Simulation summary

monoclinic C8H17NO2 (P2_1) by r2SCAN+rVV10 -> hole effective mass along the a axis 5.3 m_0, b-axis hole mass m_h,b 14 m_0
monoclinic KV2SbO8 (C2/m) by r2SCAN -> b-axis hole mass m_h,b 1.8 m_0, effective mass of holes at an angle of 19° to [10−1] 2.4 m_0
monoclinic Mg2Hg2RuO6 (C2/m) by r2SCAN -> m* of holes at 5° from the c-axis 2.5 m_0, b-axis hole mass m_h,b 10 m_0, effective hole mass along a direction tilted 5° from the normal to the b–c plane 22 m_0
monoclinic Tl2SrTa2O7 (C2/m) by r2SCAN+rVV10 -> effective hole mass along a direction tilted 2° from the normal to the b–c plane 0.97 m_0, b-axis hole mass m_h,b 1.1 m_0, m* of holes at 2° from the c-axis 2.1 m_0
triclinic C15H9Br2NO3 (P-1) by r2SCAN+rVV10 -> m* of holes at 19° from the c-axis 5.5 m_0, effective mass of holes at an angle of 20° to [11−1] 9.5 m_0, effective mass of holes at an angle of 19° to [1−10] 12 m_0
AgCuCr2O4 (P-6m2) by r2SCAN+U -> ab-plane hole mass 2.2 m_0
monoclinic Cs2PbCe2Se6 (C2/m) by r2SCAN+rVV10 -> b-axis hole mass m_h,b 2.3 m_0, hole eff. mass (2° from a) 2.4 m_0, effective hole mass along a direction tilted 2° from the normal to the a–b plane 22 m_0
monoclinic YZnInTe3 (P2_1/m) by r2SCAN+rVV10 -> hole eff. mass (3° from a) 0.24 m_0, b-axis hole mass m_h,b 0.37 m_0, effective hole mass along a direction tilted 3° from the normal to the a–b plane 3.1 m_0